NiGa2Sb3 (R3m)
functional: r2SCAN+rVV10
total magnetic moment: 0.00 μB per formula unit

CaTaSi$_{4}$C$_{2}$N$_{5}$ (No. 36)
functional: r²SCAN
magnetic moment: 0.00 μB/formula unit

CuMgHfNb$_{7}$O$_{21}$ (No. 1)
functional: r²SCAN
magnetic moment per formula unit: 0.00 μB

ZrTiGe$_{2}$N$_{5}$ (No. 12)
functional: r²SCAN
total spin moment: 0.00 μB per formula unit

PbO (No. 39)
functional: optB86b-vdW
magnetic moment: 0.00 μB per formula unit

CsCuThTe$_{3}$ (No. 63)
functional: HSE06
net magnetic moment: 0.00 μB/formula unit

CoTi (Pm-3m)
functional: PBE
remark: doubtful
total magnetic moment per formula unit: 0.00 μB

Sm$_{2}$Ag$_{2}$ZnHgGa$_{4}$ (No. 21)
functional: PBEsol+SOC
remark: another spin order may be lower
magnetic moment: 11.51 μB per formula unit

La$_{2}$Pd$_{5}$Au$_{12}$ (No. 166)
functional: r²SCAN
magnetic moment: 0.00 μB/formula unit

SrCaV$_{2}$O$_{6}$ (No. 31)
functional: r²SCAN
remark: the magnetic order is undecided
magnetic moment per formula unit: 2.0 μB

La$_{2}$ScTiO$_{6}$ (No. 87)
functional: HSE06
remark: another spin order may be lower
magnetic moment: 0.98 μB per formula unit

Sr11Sb4Te5 (Cc)
functional: r2SCANh
total magnetic moment: 0.00 μB per formula unit

Mn$_{4}$SnC$_{2}$As (No. 187)
functional: HSE06
remark: not the ground state
net moment: 15.15 μB/formula unit

Si$_{20}$C$_{3}$ (No. 223)
functional: r²SCAN
total spin moment: 0.00 μB per formula unit

Zr$_{2}$VTe$_{6}$ (No. 12)
functional: HSE06+D3(BJ)
remark: other calculations of this phase find no net moment
total spin moment: 1.80 μB per formula unit

herzenbergite (SnS)
functional: r²SCAN
total magnetic moment: 0.00 μB/formula unit

MgSe (No. 136)
functional: r²SCAN
magnetic moment: 0.00 μB per formula unit

FeAl (Cmcm)
functional: WC
remark: another spin order may be lower
magnetic moment: 1.66 μB per formula unit

LaTa(PO$_{4}$)$_{2}$(SO$_{4}$) (No. 9)
functional: HSE06
magnetic moment: 0.00 μB/formula unit

NbMnTe4 (P2/m)
functional: LDA
total magnetic moment: 3.43 μB/formula unit

CoPtSbO6 (P42nm)
functional: r2SCAN+U
total magnetic moment: 0.00 μB per formula unit

Mn$_{2}$AlSi (No. 139)
functional: r²SCAN
net moment per formula unit: 0.00 μB

BaTcCoAs$_{2}$ (No. 119)
functional: PBEsol
net magnetic moment: 0.00 μB per formula unit

La$_{2}$CoBe$_{3}$ (No. 25)
functional: r2SCAN+rVV10
remark: the magnetic order is undecided
total spin moment: 0.00 μB/formula unit